HSE06 hybrid DFT predicts that orthorhombic CoGe2 [Pnnm] (cell parameters taken from IrGe2) has a net magnetic moment μ of 0.33 μ_B/atom.

r²SCAN+rVV10 gives monoclinic Zr2O3Te [P21/c] a net magnetic moment μ of 0.00 μ_B/atom.

r2SCAN meta-GGA predicts that monoclinic K3CuCd2F9 [C2/m] has a net magnetic moment μ of 0.00 μ_B/atom.

r2SCAN meta-GGA predicts that monoclinic YPdRuO5 [C2/m] has a net magnetic moment μ of 0.13 μ_B/atom.

PBEsol+SOC predicts that tetragonal CsK2RhO2 [I4/mmm] (ε_biax = +3% in the (001) plane) has a net magnetic moment μ of 0.33 μ_B/atom.

r²SCAN+rVV10 predicts that hexagonal CaPt2B [P6222] has a net magnetic moment μ of 0.00 μ_B/atom.

r2SCAN meta-GGA gives tetragonal Sr2NiH5 [I4mm] a net magnetic moment μ of 0.00 μ_B/atom.

HSE12s predicts that monoclinic Mn2V2O7 [C2/c] has a net magnetic moment μ of 0.91 μ_B/atom.

DFT (PBEsol) predicts that L10 FeNi [P4/mmm] (under 4 GPa pressure) has a net magnetic moment μ of 1.54 μ_B/atom. In experiments on Fe0.5Ni0.5 (alloy, Fm-3m) at ambient pressure, the saturation moment per atom is 1.56 μB (single crystal, 300 K, disordered, volume magnetization).

r2SCAN meta-GGA gives triclinic Bi3OsO8 [P-1] a net magnetic moment μ of 0.00 μ_B/atom.

SOGGA gives cubic VIrCoSn [F-43m] (cell parameters taken from MnIrCoSn) a net magnetic moment μ of 0.74 μ_B/atom.

HSE06 hybrid DFT predicts that AgCd2GaO4 [I-42m] has a net magnetic moment μ of 0.00 μ_B/atom.

r2SCAN meta-GGA predicts that cubic PuPd2 [Fd-3m] has a net magnetic moment μ of 1.83 μ_B/atom.

r2SCAN meta-GGA gives orthorhombic SrCeZn4 [Imm2] a net magnetic moment μ of 0.22 μ_B/atom.

r²SCAN+rVV10 predicts that monoclinic Rb2RhCl4F2 [C2/m] has a net magnetic moment μ of 0.11 μ_B/atom.

DFT (PBEsol) predicts that trigonal Hg2Ta3Se6 [P3m1] has a net magnetic moment μ of 0.00 μ_B/atom.